{"formula": "YNiCu", "sg": "Pmma", "xc": "DFT-r2SCAN", "remark": "metallic, and in good metals electrons carry most of the heat", "B/G ratio": 4.13, "speed of sound (longitudinal) [km s⁻¹]": 4.39, "shear wave velocity [km s⁻¹]": 1.88, "average sound speed v_avg [km s⁻¹]": 2.12, "Debye temperature (Θ_D) [K]": 243, "lower limit of lattice thermal conductivity [W/m·K]": 0.67}
{"formula": "C7H3NO4Zn", "sg": "Pna2_1", "xc": "r2SCAN+rVV10", "B/G ratio": 2.48, "speed of sound (longitudinal) [km s⁻¹]": 4.47, "shear wave velocity [km s⁻¹]": 2.29, "average sound speed v_avg [km s⁻¹]": 2.57, "Debye temperature (Θ_D) [K]": 346, "lower limit of lattice thermal conductivity [W/m·K]": 1.0}
{"formula": "TiNi2Ga5", "sg": "I4/mmm", "xc": "DFT-r2SCAN", "remark": "metallic, and in good metals electrons carry most of the heat", "B/G ratio": 1.85, "speed of sound (longitudinal) [km s⁻¹]": 5.39, "shear wave velocity [km s⁻¹]": 3.02, "average sound speed v_avg [km s⁻¹]": 3.37, "Debye temperature (Θ_D) [K]": 419, "lower limit of lattice thermal conductivity [W/m·K]": 1.1}
{"formula": "Pt8In2Bi", "sg": "P4/mmm", "xc": "DFT-r2SCAN", "remark": "metallic, and in good metals electrons carry most of the heat", "B/G ratio": 3.22, "speed of sound (longitudinal) [km s⁻¹]": 3.91, "shear wave velocity [km s⁻¹]": 1.83, "average sound speed v_avg [km s⁻¹]": 2.06, "Debye temperature (Θ_D) [K]": 237, "lower limit of lattice thermal conductivity [W/m·K]": 0.63}
{"formula": "CaZr4S8", "sg": "R-3m", "xc": "DFT-r2SCAN", "remark": "metallic, and in good metals electrons carry most of the heat", "B/G ratio": 1.42, "speed of sound (longitudinal) [km s⁻¹]": 4.97, "shear wave velocity [km s⁻¹]": 3.00, "average sound speed v_avg [km s⁻¹]": 3.32, "Debye temperature (Θ_D) [K]": 344, "lower limit of lattice thermal conductivity [W/m·K]": 0.74}
{"formula": "Zr2IrZn", "sg": "P2_1/m", "xc": "DFT-r2SCAN", "remark": "metallic, and in good metals electrons carry most of the heat", "B/G ratio": 2.52, "speed of sound (longitudinal) [km s⁻¹]": 4.62, "shear wave velocity [km s⁻¹]": 2.35, "average sound speed v_avg [km s⁻¹]": 2.64, "Debye temperature (Θ_D) [K]": 296, "lower limit of lattice thermal conductivity [W/m·K]": 0.74}
{"formula": "Y-123", "sg": "Pmmm", "xc": "DFT-r2SCAN", "remark": "metallic, and in good metals electrons carry most of the heat", "B/G ratio": 1.94, "speed of sound (longitudinal) [km s⁻¹]": 5.76, "shear wave velocity [km s⁻¹]": 3.19, "average sound speed v_avg [km s⁻¹]": 3.55, "Debye temperature (Θ_D) [K]": 447, "lower limit of lattice thermal conductivity [W/m·K]": 1.2, "experiment": "longitudinal speed of sound 4.2 km/s (ceramic, 300 K), transverse speed of sound 2.6 km/s (ceramic, 300 K), Debye temperature 430 K (approximate value)"}
{"formula": "Ca3Pd2P3", "sg": "Cmcm", "xc": "DFT-r2SCAN", "remark": "metallic, and in good metals electrons carry most of the heat", "B/G ratio": 1.74, "speed of sound (longitudinal) [km s⁻¹]": 5.44, "shear wave velocity [km s⁻¹]": 3.10, "average sound speed v_avg [km s⁻¹]": 3.45, "Debye temperature (Θ_D) [K]": 377, "lower limit of lattice thermal conductivity [W/m·K]": 0.87}
{"formula": "Mg2Ag3In", "sg": "P-3m1", "xc": "DFT-r2SCAN", "remark": "metallic, and in good metals electrons carry most of the heat", "B/G ratio": 2.59, "speed of sound (longitudinal) [km s⁻¹]": 3.99, "shear wave velocity [km s⁻¹]": 2.02, "average sound speed v_avg [km s⁻¹]": 2.26, "Debye temperature (Θ_D) [K]": 254, "lower limit of lattice thermal conductivity [W/m·K]": 0.64}
{"formula": "La6PTe5", "sg": "C2/m", "xc": "r2SCAN+rVV10", "remark": "metallic, and in good metals electrons carry most of the heat", "B/G ratio": 2.04, "speed of sound (longitudinal) [km s⁻¹]": 3.98, "shear wave velocity [km s⁻¹]": 2.16, "average sound speed v_avg [km s⁻¹]": 2.41, "Debye temperature (Θ_D) [K]": 225, "lower limit of lattice thermal conductivity [W/m·K]": 0.45}
{"formula": "NiMnTi2O6", "sg": "R3", "xc": "r2SCAN+U", "B/G ratio": 2.32, "speed of sound (longitudinal) [km s⁻¹]": 7.83, "shear wave velocity [km s⁻¹]": 4.10, "average sound speed v_avg [km s⁻¹]": 4.58, "Debye temperature (Θ_D) [K]": 623, "lower limit of lattice thermal conductivity [W/m·K]": 1.9}
{"formula": "C5H4AgN2O6Re", "sg": "P2_1/c", "xc": "r2SCAN+rVV10", "B/G ratio": 3.61, "speed of sound (longitudinal) [km s⁻¹]": 2.89, "shear wave velocity [km s⁻¹]": 1.30, "average sound speed v_avg [km s⁻¹]": 1.46, "Debye temperature (Θ_D) [K]": 189, "lower limit of lattice thermal conductivity [W/m·K]": 0.58}
{"formula": "Ta6MoPt", "sg": "I4/mmm", "xc": "DFT-r2SCAN", "remark": "metallic, and in good metals electrons carry most of the heat", "B/G ratio": 2.50, "speed of sound (longitudinal) [km s⁻¹]": 4.61, "shear wave velocity [km s⁻¹]": 2.36, "average sound speed v_avg [km s⁻¹]": 2.64, "Debye temperature (Θ_D) [K]": 304, "lower limit of lattice thermal conductivity [W/m·K]": 0.78}
{"formula": "matlockite-type BaBrF", "sg": "P4/nmm", "xc": "r2SCAN+rVV10", "B/G ratio": 2.18, "speed of sound (longitudinal) [km s⁻¹]": 3.72, "shear wave velocity [km s⁻¹]": 1.98, "average sound speed v_avg [km s⁻¹]": 2.22, "Debye temperature (Θ_D) [K]": 226, "lower limit of lattice thermal conductivity [W/m·K]": 0.50}
{"formula": "SrPtAuGa2", "sg": "P4/nmm", "xc": "DFT-r2SCAN", "remark": "metallic, and in good metals electrons carry most of the heat", "B/G ratio": 4.45, "speed of sound (longitudinal) [km s⁻¹]": 3.48, "shear wave velocity [km s⁻¹]": 1.45, "average sound speed v_avg [km s⁻¹]": 1.64, "Debye temperature (Θ_D) [K]": 178, "lower limit of lattice thermal conductivity [W/m·K]": 0.47}
{"formula": "Y12MgCu6", "sg": "Im-3", "xc": "DFT-r2SCAN", "remark": "metallic, and in good metals electrons carry most of the heat", "B/G ratio": 1.89, "speed of sound (longitudinal) [km s⁻¹]": 4.32, "shear wave velocity [km s⁻¹]": 2.40, "average sound speed v_avg [km s⁻¹]": 2.68, "Debye temperature (Θ_D) [K]": 270, "lower limit of lattice thermal conductivity [W/m·K]": 0.58}
{"formula": "CeRuSi", "sg": "P4/nmm", "xc": "DFT-r2SCAN", "remark": "metallic, and in good metals electrons carry most of the heat", "B/G ratio": 1.63, "speed of sound (longitudinal) [km s⁻¹]": 4.47, "shear wave velocity [km s⁻¹]": 2.60, "average sound speed v_avg [km s⁻¹]": 2.88, "Debye temperature (Θ_D) [K]": 314, "lower limit of lattice thermal conductivity [W/m·K]": 0.72}
{"formula": "MgFe2Pd9", "sg": "P4/mmm", "xc": "DFT-r2SCAN", "remark": "metallic, and in good metals electrons carry most of the heat", "B/G ratio": 2.82, "speed of sound (longitudinal) [km s⁻¹]": 4.89, "shear wave velocity [km s⁻¹]": 2.40, "average sound speed v_avg [km s⁻¹]": 2.70, "Debye temperature (Θ_D) [K]": 328, "lower limit of lattice thermal conductivity [W/m·K]": 0.90}
{"formula": "BaTiO3", "sg": "P21/m", "xc": "DFT-r2SCAN", "B/G ratio": 2.43, "speed of sound (longitudinal) [km s⁻¹]": 4.63, "shear wave velocity [km s⁻¹]": 2.38, "average sound speed v_avg [km s⁻¹]": 2.67, "Debye temperature (Θ_D) [K]": 297, "lower limit of lattice thermal conductivity [W/m·K]": 0.73, "experiment": "BaTiO3 (P4mm): longitudinal speed of sound 5.65 km/s (293 K, sample density 5.5 g/cm3), transverse speed of sound 3.16 km/s (ceramic, poled, 90° cut to poling axis)"}
{"formula": "TiV15O24", "sg": "P1", "xc": "r2SCAN+U", "B/G ratio": 2.36, "speed of sound (longitudinal) [km s⁻¹]": 8.36, "shear wave velocity [km s⁻¹]": 4.35, "average sound speed v_avg [km s⁻¹]": 4.87, "Debye temperature (Θ_D) [K]": 669, "lower limit of lattice thermal conductivity [W/m·K]": 2.0}
{"formula": "Ni6IrPt", "sg": "P4/mmm", "xc": "DFT-r2SCAN", "remark": "metallic, and in good metals electrons carry most of the heat", "B/G ratio": 2.31, "speed of sound (longitudinal) [km s⁻¹]": 5.28, "shear wave velocity [km s⁻¹]": 2.76, "average sound speed v_avg [km s⁻¹]": 3.09, "Debye temperature (Θ_D) [K]": 405, "lower limit of lattice thermal conductivity [W/m·K]": 1.2}
{"formula": "Ca2MgIrO6", "sg": "P2_1/c", "xc": "DFT-r2SCAN", "B/G ratio": 1.88, "speed of sound (longitudinal) [km s⁻¹]": 6.66, "shear wave velocity [km s⁻¹]": 3.71, "average sound speed v_avg [km s⁻¹]": 4.13, "Debye temperature (Θ_D) [K]": 546, "lower limit of lattice thermal conductivity [W/m·K]": 1.5}
{"formula": "Ca2MgPt2In3", "sg": "Cm", "xc": "DFT-r2SCAN", "remark": "metallic, and in good metals electrons carry most of the heat", "B/G ratio": 2.72, "speed of sound (longitudinal) [km s⁻¹]": 3.64, "shear wave velocity [km s⁻¹]": 1.81, "average sound speed v_avg [km s⁻¹]": 2.03, "Debye temperature (Θ_D) [K]": 214, "lower limit of lattice thermal conductivity [W/m·K]": 0.51}
{"formula": "InSe", "sg": "Pnnm", "xc": "r2SCAN+rVV10", "B/G ratio": 1.59, "speed of sound (longitudinal) [km s⁻¹]": 3.10, "shear wave velocity [km s⁻¹]": 1.82, "average sound speed v_avg [km s⁻¹]": 2.01, "Debye temperature (Θ_D) [K]": 202, "lower limit of lattice thermal conductivity [W/m·K]": 0.42, "experiment": "InSe (hexagonal): Debye temperature 190 K"}